tetragonal ordered K0.5Na0.5AlSe2 [I422] by r²SCAN+rVV10 -> density 3.71 g cm⁻³, signed distance to the hull of all other phases (positive above) 26 meV per atom, E_coh 3.79 eV atom⁻¹
tetragonal NiBa3O4 [P4/mbm] by r²SCAN+U -> density 6.16 g cm⁻³, signed distance to the hull of all other phases (positive above) 194 meV per atom
orthorhombic ScYGe2 [Pmmn] by r²SCAN -> density 5.53 g cm⁻³, signed distance to the hull of all other phases (positive above) 27 meV per atom, E_coh 4.89 eV atom⁻¹, DOS at the Fermi level 0.47 per eV per atom
YAcSe3 [Pnma] by r²SCAN -> density 6.15 g cm⁻³, E_coh 5.35 eV atom⁻¹
NaHgSb [Pnma] by r²SCAN+rVV10 -> density 6.43 g cm⁻³, E_coh 1.81 eV atom⁻¹
rhombohedral LuTlSe2 [R-3m] by r²SCAN+rVV10 -> density 8.09 g cm⁻³, signed distance to the hull of all other phases (positive above) -74 meV per atom
W4Si8N16Se3 [Pc] by r²SCAN+rVV10 -> density 5.57 g cm⁻³, signed distance to the hull of all other phases (positive above) 22 meV per atom, E_coh 6.10 eV atom⁻¹
C11b NbSi2 by r²SCAN -> density 5.63 g cm⁻³, signed distance to the hull of all other phases (positive above) 116 meV per atom, E_coh 5.68 eV atom⁻¹, DOS at the Fermi level 0.28 per eV per atom [measured: NbSi2 (hexagonal, P6222): density = 5.7 g/cm³ (298 K)]
cubic ZnO [F-43m], biaxial ε∥ = +2.25%, (001) plane by GGA-PBEsol -> density 5.693 g cm⁻³, mean NN distance 1.977 Å, shortest Zn–X distance (X in the first shell) 1.977 Å, largest Zn–ligand distance in the first coordination shell 1.977 Å, lattice strain Δd/d0 of the (001) planes -3.642 % [measured: unstrained ZnO (hexagonal, P63mc): density = 5.7 g/cm³ (293 K)]
KAgHgTeSe [Cmc21] by r²SCAN+rVV10 -> density 6.14 g cm⁻³, signed distance to the hull of all other phases (positive above) 13 meV per atom, E_coh 2.57 eV atom⁻¹
TlVI4 [I41/a] by r²SCAN+U+rVV10 -> density 5.16 g cm⁻³, signed distance to the hull of all other phases (positive above) 104 meV per atom
orthorhombic Fe3Cu4Cs4S8 [I222] by r²SCAN -> density 4.58 g cm⁻³, signed distance to the hull of all other phases (positive above) 8 meV per atom, E_coh 3.82 eV atom⁻¹
Pd [Fm-3m], -3% biaxial strain in the (001) plane by GGA-PBEsol -> density 12.33 g cm⁻³, mean NN distance 2.659 Å, shortest Pd–X distance (X in the first shell) 2.659 Å, largest Pd–ligand distance in the first coordination shell 2.764 Å, lattice strain Δd/d0 of the (001) planes 4.572 % [measured: unstrained Pd (cubic, Fm-3m): density = 12 g/cm³ (293 K)]
Au2SO4 [Ccce] by r²SCAN+D4 -> density 7.47 g cm⁻³, signed distance to the hull of all other phases (positive above) 138 meV per atom
tetragonal ordered Na0.5Li0.5H [P4/mmm] by GGA-PBEsol -> density 1.195 g cm⁻³, mean NN distance 2.225 Å, avg. distance from Li to its 6 NNs 2.230 Å, avg. distance from Na to its 6 NNs 2.230 Å
hexagonal BeCuLa3S6 [P6_3] by r²SCAN -> density 4.10 g cm⁻³, signed distance to the hull of all other phases (positive above) 96 meV per atom, E_coh 5.27 eV atom⁻¹
tetragonal TlNaI [P4/nmm] by r²SCAN+rVV10 -> density 5.99 g cm⁻³, E_coh 2.44 eV atom⁻¹, DOS at the Fermi level 0.21 per eV per atom
monoclinic Cu3Cs3Sb2 [C2/m] by HSEsol -> density 4.82 g cm⁻³, signed distance to the hull of all other phases (positive above) 91 meV per atom
tetragonal CrK3O4 [I-42m] by r²SCAN -> density 2.66 g cm⁻³, E_coh 4.15 eV atom⁻¹
bcc W by r²SCAN -> density 19.11 g cm⁻³, signed distance to the hull of all other phases (positive above) -3 meV per atom, DOS at the Fermi level 0.37 per eV per atom [measured: density = 19.3 g/cm³ (cubic)]
tetragonal HgTl4I6 [P4/mnc] by r²SCAN+rVV10 -> density 7.32 g cm⁻³, signed distance to the hull of all other phases (positive above) -19 meV per atom, E_coh 2.36 eV atom⁻¹
CsBaBr3 [Pnma] by r²SCAN+rVV10 -> density 3.85 g cm⁻³, signed distance to the hull of all other phases (positive above) 69 meV per atom, E_coh 3.78 eV atom⁻¹ [measured: CsBaBr3 (phase not stated): density = 3.8 g/cm³ (single crystal, Eu-doped)]
Ca5Mg2Rh9B2 [P-6m2] by r²SCAN -> density 6.57 g cm⁻³, signed distance to the hull of all other phases (positive above) 8 meV per atom, E_coh 4.69 eV atom⁻¹, DOS at the Fermi level 0.51 per eV per atom
rhombohedral PbCs2B6O12 [R-3] by r²SCAN+rVV10 -> density 4.30 g cm⁻³, E_coh 6.02 eV atom⁻¹
monoclinic Lu2TeO6 [P2_1/c] by r²SCAN+rVV10 -> density 8.06 g cm⁻³, signed distance to the hull of all other phases (positive above) 78 meV per atom, E_coh 5.94 eV atom⁻¹
orthorhombic VThB4 [Cmmm] by GGA-PBE -> density 8.25 g cm⁻³, signed distance to the hull of all other phases (positive above) 1 meV per atom, E_coh 6.78 eV atom⁻¹, DOS at the Fermi level 0.22 per eV per atom
orthorhombic Ti2LiN3 [Cmcm] by r²SCAN -> density 3.60 g cm⁻³, signed distance to the hull of all other phases (positive above) 43 meV per atom, E_coh 5.79 eV atom⁻¹
tetragonal CdB2S4 [I-4] by GGA-PBE -> density 3.58 g cm⁻³, E_coh 4.07 eV atom⁻¹
SrRh3Ga2 [P6/mmm] by r²SCAN -> density 8.40 g cm⁻³, E_coh 4.67 eV atom⁻¹, DOS at the Fermi level 0.44 per eV per atom
AlOCl [Pmmn] by r²SCAN+rVV10 -> density 2.95 g cm⁻³, E_coh 5.33 eV atom⁻¹ [measured: density = 2.6 g/cm³ (powder, X-ray density, X-ray diffraction)]
orthorhombic AuKS [Cmcm] by rev-vdW-DF2 -> density 5.48 g cm⁻³
tetragonal Al2SrS4 [I-4] by GGA-PBE -> density 2.57 g cm⁻³, signed distance to the hull of all other phases (positive above) 54 meV per atom, E_coh 4.38 eV atom⁻¹